Calculated properties

compound; space group; functional; conventional cell volume (24 atoms) [Å³]
La3Sn2O; Pnma, #62; r2SCAN meta-GGA; 740.6